Calculated properties

Gd1 O16 V4 Y3 (C222); PBE+U; magnetic moment: 7.01 μB per formula unit
Ag2 Na2 Sn1 (Fdd2); r2SCAN meta-GGA; magnetic moment: 0.00 μB/formula unit
Al1 Cu3 Ti1 (R3m); GAM; net moment per formula unit: 0.16 μB
B1 I3 (P63/m); r2SCAN meta-GGA; net moment per formula unit: 0.00 μB
Si6 Ti5 V5 (Amm2); r2SCAN meta-GGA; net moment per formula unit: 0.00 μB
Co1 Pd3 (Cmmm); WC (remark: another spin order may be lower); total magnetization: 2.97 μB per formula unit
Na3 Os5 Pb2 (P21/c); r2SCAN meta-GGA; total spin moment: 0.00 μB per formula unit
Cd4 S6 Si1 (Cc); r²SCANh; total magnetic moment per formula unit: 0.00 μB
S3 Sb1 Sc1 (P21/m); r²SCAN+rVV10; total magnetic moment: 0.00 μB/formula unit
Cd1 O4 S1 (I41/amd); r2SCAN meta-GGA; magnetic moment: 0.00 μB/formula unit
B20 MnSi (P213); r2SCAN meta-GGA; total spin moment: 1.96 μB/formula unit
Gd2SeTe (R-3m); DFT (PBEsol); total magnetic moment per formula unit: 0.00 μB
Li2 S2 Zn1 (P3m1); r²SCAN+rVV10; total magnetic moment: 0.00 μB/formula unit
beta-MgCl2 (P-3m1); r²SCAN+rVV10; net magnetic moment: 0.00 μB/formula unit
K2 Ni1 O2 (I4/mmm); r2SCAN meta-GGA; magnetic moment per formula unit: 0.00 μB
MnSc6O12 (R-3); r²SCAN+U; magnetic moment per formula unit: 2.00 μB